Computed values

crystal, space group, system, method, result
Zn4Sn3O10, "P-1, triclinic", -, DFT (r2SCAN), formation energy -1.7 eV/atom
AuIr(SO4)2, "C2/m, monoclinic", -, DFT (r2SCAN), computed least direct gap 1.80 eV; computed band gap with spin-orbit coupling 1.78 eV
Al2(Se2O5)(SeO3)2, "Pc, monoclinic", -, DFT (r2SCAN), electron effective mass 7.90 m_e
Ba3Rh2ZrO9, "P63/mmc, hexagonal", -, DFT (r2SCAN), volume 14 Å³/atom
Ti0.75Hf0.25CuSn, "P63mc, hexagonal", disordered solid solution, DFT (r2SCAN), formation energy -0.2 eV/atom
antifluorite Na2S, "Fm-3m, cubic", -, hybrid DFT (HSE06), computed band gap 3.5 eV
MgZr2Pd2, "P4/mbm, tetragonal", -, DFT (r2SCAN), colour CIELAB (L*) 79; colour CIELAB (a*) 0.00; colour CIELAB (b*) 1; colour CIELAB (C*) 1
Rb4Mn3Cl10, I4/mmm, -, hybrid DFT (HSE06), computed band gap 5.4 eV